Computed values

- thallium silver cobalt fluoride (TlAg2CoF8) (#10): r2SCAN+U E(VB) − E(VB−1) in the spin channel of the valence-band maximum 0.00 eV
- TlMn2Cl5 (Cmcm): r2SCAN+U+rVV10 E(VB) − E(VB−1) in the spin channel of the valence-band maximum 0.00 eV
- RbIrPoO6 (#149): DFT-r2SCAN E(VB) − E(VB−1) in the spin channel of the valence-band maximum 0.15 eV
- TlRa2LaCu2O7 (#25): DFT-r2SCAN E(VB) − E(VB−1) in the spin channel of the valence-band maximum 0.00 eV
- barium manganese fluoride (Ba2MnF6) (#139): r2SCAN+U E(VB) − E(VB−1) in the spin channel of the valence-band maximum 0.41 eV
- cesium neptunium oxide (Cs6NpO6) (#148): DFT-r2SCAN E(VB) − E(VB−1) in the spin channel of the valence-band maximum 0.90 eV, energy offset to the valence-band maximum of the other spin channel 0.86 eV
- ytterbium silver fluoride (YbAgF4) (#140): DFT-r2SCAN E(VB) − E(VB−1) in the spin channel of the valence-band maximum 0.00 eV
- (NH4)2MnCl4·2H2O (#121): r2SCAN+U+rVV10 E(VB) − E(VB−1) in the spin channel of the valence-band maximum 0.37 eV
- Mg14NiAlO16 (Pmmm): r2SCAN+U E(VB) − E(VB−1) in the spin channel of the valence-band maximum 0.83 eV
- lithium plutonium oxide (Li5PuO5) (#12): DFT-r2SCAN E(VB) − E(VB−1) in the spin channel of the valence-band maximum 0.08 eV
- Li3Sc2VO6 (P-1): r2SCAN+U E(VB) − E(VB−1) in the spin channel of the valence-band maximum 0.00 eV
- NaLiTi2O4 (P1): r2SCAN+U E(VB) − E(VB−1) in the spin channel of the valence-band maximum 0.27 eV
- strontium iron nitride (Sr2FeN2) (#12): DFT-r2SCAN E(VB) − E(VB−1) in the spin channel of the valence-band maximum 0.31 eV
- Gd2(C2O4)(HPO3)2·4H2O (P-1): DFT-r2SCAN E(VB) − E(VB−1) in the spin channel of the valence-band maximum 0.04 eV
- Cr2MoO6 (P42/mnm): r2SCAN+U E(VB) − E(VB−1) in the spin channel of the valence-band maximum 0.00 eV
- NaCo(CO3)(SO4) (P1): r2SCAN+U E(VB) − E(VB−1) in the spin channel of the valence-band maximum 0.25 eV